Computed values

With r²SCAN+rVV10, we obtain for Pnma SrHfO3(010) on P-6m2 WC(10-10) (remark: this method missed its lab check) a high-frequency relative permittivity ε∞ of the film normal to the interface of 4.09.